Simulation summary

DFT-HSE06 gives the sulfur–copper complex (S(O)–Cuᵢ) in monoclinic HfO₂ (remark: a level of S_O–Cu_i may be missing) a pairing energy (Fermi energy at mid-gap, > 0 is attractive) of 0.79 eV, a pairing energy (Fermi energy at the conduction band edge, > 0 is attractive) of 0.85 eV and a pairing energy (neutral pair from neutral constituents, > 0 is attractive) of 0.81 eV.
DFT-HSE06 gives the nitrogen–vacancy complex (N(B)–V(B)) in h-BN (No. 194) (remark: N_B–v_B(+3) can rearrange into a lower defect; a lower state of N_B–v_B(+3) may be missing; N_B–v_B(+3) may not be converged; N_B(+2) may not be converged; v_B can rearrange into a lower defect) a pairing energy (N(B)⁺² + V(B)⁰ + h⁺ -> (N(B)-V(B))⁺³, > 0 is attractive) of 3.98 eV.